First-principles data

| Formula | Space group | Method | Remark | Formation energy from the elements [eV atom⁻¹] |
|---|---|---|---|---|
| CuAu8Ge2 | C2/m | r2SCAN meta-GGA | - | 0.1 |
| AgPdO(PO₄) | P-1 | r2SCAN meta-GGA | - | -1.2 |
| AgBiO₂ | R-3m | HSE06 hybrid DFT | doubtful: it includes the strain energy of another functional's geometry | -0.7 |
| YMn₂Si | R3m | r2SCAN meta-GGA | - | -0.4 |
| C4H5BrAtN3 | P-1 | PET-MAD-S 1.6+D3(BJ) (machine-learned potential) | - | -0.2 |
| RbCrS₂ | C2/c | GGA-PBEsol | - | -0.9 |
| CaAg₂GeSe₄ | I222 | r²SCAN+rVV10 | - | -0.7 |
| Fe₃CoNi₁₂ | P4/mmm | TM | doubtful: it includes the strain energy of another functional's geometry | -0.1 |
| NiCo₃Se₄ | P-43m | r2SCAN meta-GGA | - | -0.2 |
| Na2CaPbO4 | P2/m | r2SCAN meta-GGA | - | -1.9 |
| Ag₅Sn | C2/m | PET-OMat-S (machine-learned potential) | - | 0.0 |
| Tl₂Cu₃RhF₁₂ | C2/m | r²SCAN+U | - | -1.9 |
| GdPdBi | F-43m | optB86b-vdW | - | -0.9 |
| PbCoPuO₆ | P-31c | r²SCAN+U | - | -1.7 |
| Zr₂MoGa | P4/mmm | r2SCAN meta-GGA | - | -0.4 |
| Ti₂WAl₉ | Fmmm | DFT-LDA | doubtful: it includes the strain energy of another functional's geometry | -0.4 |